## SnGeSe4 (C2/c)
rVV10 results
remark: doubtful: it relaxed to a cell whose proportions differ from the given one's by over 8%
frequency of the lowest Γ-point optical mode (negative values denote imaginary frequencies): 44.55 cm⁻¹

## CaTa2O6 (C2/m)
DFT-PBEsol results
frequency of the lowest Γ-point optical mode (negative values denote imaginary frequencies): 113.9 cm⁻¹
average ε<sub>∞</sub>: 4.003
κ<sub>l</sub>,avg (300 K): 6.547 W/mK
mean κ<sub>lat</sub> of the monoisotopic crystal at room temperature: 6.560 W/mK
direction-averaged n(0): 2.001

## monoclinic GaCl (C2/m, no. 12)
PET-OMAD-S+D3(BJ) (machine-learned potential) results
frequency of the lowest Γ-point optical mode (negative values denote imaginary frequencies): 63.78 cm⁻¹

## rhombohedral Al<sub>3</sub>B<sub>4</sub>N<sub>7</sub> (R3m, no. 160)
PET-OMat-S (machine-learned potential) results
frequency of the lowest Γ-point optical mode (negative values denote imaginary frequencies): 118.7 cm⁻¹
κ<sub>l</sub>,avg (300 K): 41.43 W/mK
phonon thermal conductivity perpendicular to the c-axis at room temperature: 40.74 W/mK
phonon thermal conductivity along the c-axis at room temperature: 42.82 W/mK
mean κ<sub>lat</sub> of the monoisotopic crystal at room temperature: 42.25 W/mK

## TiCoCuAl (F-43m)
DFT-PBEsol results
frequency of the lowest Γ-point optical mode (negative values denote imaginary frequencies): 128.1 cm⁻¹

## YZrFeAl3 (R3m)
DFT-r2SCAN results
frequency of the lowest Γ-point optical mode (negative values denote imaginary frequencies): 126.4 cm⁻¹

## hexagonal HgCdRb<sub>2</sub>Sb<sub>2</sub> (P-6m2, no. 187)
DFT-r2SCAN results
frequency of the lowest Γ-point optical mode (negative values denote imaginary frequencies): 28.40 cm⁻¹

## tetragonal BiSr<sub>2</sub>H<sub>2</sub> (I4/mmm, no. 139), on the lattice of Sr2BiF2
DFT-HSE06 results
frequency of the lowest Γ-point optical mode (negative values denote imaginary frequencies): 71.39 cm⁻¹

## Sr2CdCl6 (P-31m), at 1.5 GPa
rev-vdW-DF2 results
frequency of the lowest Γ-point optical mode (negative values denote imaginary frequencies): -55.05 cm⁻¹

## tetragonal HgPt<sub>2</sub>Fe (P4/mmm, no. 123)
DFT-r2SCAN results
frequency of the lowest Γ-point optical mode (negative values denote imaginary frequencies): 52.05 cm⁻¹

## B2 CoAl (Pm-3m), +1.2% shear strain between [110] and [001]
vdW-DF-cx results
frequency of the lowest Γ-point optical mode (negative values denote imaginary frequencies): 330.1 cm⁻¹

## hexagonal VLiTe<sub>2</sub> (P6<sub>3</sub>/mmc, no. 194)
PET-OMAD-S (machine-learned potential) results
frequency of the lowest Γ-point optical mode (negative values denote imaginary frequencies): 36.28 cm⁻¹

## rhombohedral SrCO<sub>3</sub> (R3m, no. 160), +1% uniaxial strain along [1-100]
PBEsol+D3(BJ) results
frequency of the lowest Γ-point optical mode (negative values denote imaginary frequencies): 182.6 cm⁻¹

## rhombohedral SnPb<sub>3</sub>MgSe<sub>5</sub> (R3m, no. 160), on the lattice of MgPb3SnS5
DFT-r2SCAN results
frequency of the lowest Γ-point optical mode (negative values denote imaginary frequencies): 41.86 cm⁻¹

## trigonal Pb<sub>2</sub>GeSe<sub>2</sub>Te (P3m1, no. 156)
DFT-PBEsol results
frequency of the lowest Γ-point optical mode (negative values denote imaginary frequencies): 46.21 cm⁻¹

## AuInSb2 (P4/mmm)
PET-OMat-S (machine-learned potential) results
frequency of the lowest Γ-point optical mode (negative values denote imaginary frequencies): 15.13 cm⁻¹

## tetragonal Al<sub>6</sub>AuBa (P4/mmm, no. 123)
PET-OMAD-S (machine-learned potential) results
frequency of the lowest Γ-point optical mode (negative values denote imaginary frequencies): 69.30 cm⁻¹

## AuAlS2 (R-3m)
MACE-MPA-0+D3(BJ) (machine-learned potential) results
frequency of the lowest Γ-point optical mode (negative values denote imaginary frequencies): 85.47 cm⁻¹

## rhombohedral Mg<sub>2</sub>Cd<sub>3</sub>SeTe<sub>4</sub> (R3m, no. 160)
DFT-PBEsol results
frequency of the lowest Γ-point optical mode (negative values denote imaginary frequencies): 19.80 cm⁻¹

## monoclinic InAl<sub>2</sub>As<sub>2</sub>Bi (Pm, no. 6)
SevenNet-0+D3(BJ) (machine-learned potential) results
frequency of the lowest Γ-point optical mode (negative values denote imaginary frequencies): 21.20 cm⁻¹

## orthorhombic YLaO<sub>3</sub> (Pnma, no. 62)
DFT-r2SCAN results
frequency of the lowest Γ-point optical mode (negative values denote imaginary frequencies): 64.21 cm⁻¹
average ε<sub>∞</sub>: 4.247
direction-averaged n(0): 2.061

## tetragonal CoLaBaS<sub>4</sub> (I4mm, no. 107)
DFT-PBEsol results
frequency of the lowest Γ-point optical mode (negative values denote imaginary frequencies): 60.60 cm⁻¹

## MgCu4Zn (F-43m)
PET-OMat-S (machine-learned potential) results
frequency of the lowest Γ-point optical mode (negative values denote imaginary frequencies): 74.06 cm⁻¹

## orthorhombic BiPtTe (Pmn2<sub>1</sub>, no. 31), +2.4% uniaxial strain along [001], other dimensions held
PET-OMAD-S (machine-learned potential) results
frequency of the lowest Γ-point optical mode (negative values denote imaginary frequencies): 46.26 cm⁻¹